PBEsol+DMFT predicts that RhSn2 (I4/mcm) has an electronic specific heat coefficient of 2.898 mJ/(mol K²).

r2SCAN gives HfCu₃Zn (P2₁/m, no. 11) an energy above the ground-state hull of 44 meV atom⁻¹, a cohesive energy of the solid of 4.05 eV/atom, a DOS at the Fermi level of 0.42 per eV per atom, a Sommerfeld parameter γ from the bare DOS at EF of 4.95 mJ/(mol K²), a ρ of 10.34 g/cm³ and a ΔEf with SOC of -0.143 eV/atom.

r2SCAN+U predicts that BaCoNb₂O₈ (P1̄, no. 2) has a constant-volume heat capacity at 50 K of 46 J/(mol K), a constant-volume heat capacity at 100 K of 100 J/(mol K), a constant-volume heat capacity at 200 K of 179 J/(mol K), a constant-volume heat capacity at 298 K of 224 J/(mol K), a constant-volume heat capacity at 600 K of 275 J/(mol K) and a constant-volume heat capacity at 1000 K of 289 J/(mol K).

r2SCAN predicts that Sr5Rh (Pnma) has an energy above the ground-state hull of 31 meV atom⁻¹, a cohesive energy of the solid of 2.53 eV/atom, a DOS at the Fermi level of 0.67 per eV per atom, a Sommerfeld parameter γ from the bare DOS at EF of 9.48 mJ/(mol K²) and a ρ of 3.45 g/cm³.

PBEsol+DMFT predicts that the (101̄0) surface of Y₂Co₃Ge (P6₃/mmc, no. 194) (4.5 Å film) has an electronic specific heat coefficient of 63.42 mJ/(mol K²).

r2SCAN gives La2O (P4/mmm) an energy above the ground-state hull of 40 meV atom⁻¹, a cohesive energy of the solid of 5.57 eV/atom, a DOS at the Fermi level of 0.99 per eV per atom, a Sommerfeld parameter γ from the bare DOS at EF of 7.02 mJ/(mol K²) and a ρ of 7.05 g/cm³.

r2SCAN gives HoSeF (Pnma) a 50 K vibrational entropy of 12.3 J/(mol K), a 100 K vibrational entropy of 36.6 J/(mol K), a 200 K vibrational entropy of 75.0 J/(mol K), a 298 K vibrational entropy of 101.7 J/(mol K), a 600 K vibrational entropy of 151.5 J/(mol K) and a 1000 K vibrational entropy of 189.3 J/(mol K).

r2SCAN gives Ba4CaMg (P4/mmm) an energy above the ground-state hull of 22 meV atom⁻¹, a cohesive energy of the solid of 2.00 eV/atom, a DOS at the Fermi level of 0.95 per eV per atom, a Sommerfeld parameter γ from the bare DOS at EF of 13.44 mJ/(mol K²) and a ρ of 3.11 g/cm³.

r2SCAN gives ZrIrSi (P6̄2m, no. 189) an energy above the ground-state hull of 36 meV atom⁻¹, a cohesive energy of the solid of 6.99 eV/atom, a DOS at the Fermi level of 0.46 per eV per atom, a Sommerfeld parameter γ from the bare DOS at EF of 3.24 mJ/(mol K²), a ρ of 10.8 g/cm³ and a ΔEf with SOC of -1.158 eV/atom.

r2SCAN predicts that CaPt2Ga (R-3m) has an energy above the ground-state hull of 0.0 meV atom⁻¹, a cohesive energy of the solid of 5.08 eV/atom, a DOS at the Fermi level of 0.38 per eV per atom, a Sommerfeld parameter γ from the bare DOS at EF of 3.56 mJ/(mol K²), a ρ of 11.47 g/cm³ and a ΔEf with SOC of -0.982 eV/atom.

r2SCAN predicts that Sc₃In₇ (C2/m, no. 12) has an energy above the ground-state hull of 10 meV atom⁻¹, a cohesive energy of the solid of 3.32 eV/atom, a DOS at the Fermi level of 0.51 per eV per atom, a Sommerfeld parameter γ from the bare DOS at EF of 12.0 mJ/(mol K²) and a ρ of 6.87 g/cm³.

r2SCAN gives CsFeVSe₃ (P2₁/m, no. 11) an energy above the ground-state hull of 66 meV atom⁻¹, a cohesive energy of the solid of 3.90 eV/atom, a DOS at the Fermi level of 0.22 per eV per atom, a Sommerfeld parameter γ from the bare DOS at EF of 3.06 mJ/(mol K²) and a ρ of 5.01 g/cm³.